DFT results

Calculations on trigonal LaGeNbO6 in P-31c, No. 163 with r²SCAN yield a unit cell volume of 238.2 Å³ and a number of atoms in the cell of 18.

With PBEsol, we obtain for WMo2N3 in Cm a unit cell volume of 236.5 Å³ and a number of formula units Z of 4.

With r²SCAN, we obtain for monoclinic yttrium tantalum oxide (Y11Ta5O28) in C2/m, No. 12 a unit cell volume (Z = 2) of 1137 Å³.

With LDA, we obtain for orthorhombic Mo-Pt compound MoPt2 in Immm, No. 71 a unit cell volume (Z = 2) of 87.73 Å³ and a volume per atom of 14.62 Å³.

Calculations on cubic Ag3PO4 in P-43n, No. 218 with PBEsol yield a unit cell volume of 213.0 Å³ and a number of formula units Z of 2.

Calculations on orthorhombic bismuth nitride (Bi3N5) in Imm2, No. 44 with LDA yield a unit cell volume (16 atoms) of 232.1 Å³ and a volume per atom of 14.51 Å³.

With r²SCAN, we obtain for orthorhombic palladium bismuth selenide (Pd8Bi4Se) in Pmm2, No. 25 a unit cell volume (13 atoms) of 252.2 Å³.

With SevenNet-0 (machine-learned potential), we obtain for tetragonal Ta-Ru-Ni-Al compound TaRuNiAl in P4mm, No. 99 (remark: doubtful: it relaxed to a cell whose proportions differ from the given one's by over 8%) a unit cell volume (4 atoms) of 57.45 Å³ and a volume per atom of 14.36 Å³.

With PBEsol, we obtain for orthorhombic tantalum niobium carbide (Ta3NbC4) in Pmmm, No. 47 a unit cell volume of 87.63 Å³ and a number of formula units Z of 1.

Calculations on alpha-cristobalite GeO2 with HSE06 yield a unit cell volume (Z = 4) of 187.5 Å³.

Calculations on monoclinic LiCu3Si2O6 in C2/m, No. 12 with HSE06 yield a unit cell volume (24 atoms) of 223.9 Å³.

Calculations on Ca4Ir2RhPtN4 in Fmmm with r²SCAN yield a unit cell volume (Z = 4) of 799.8 Å³.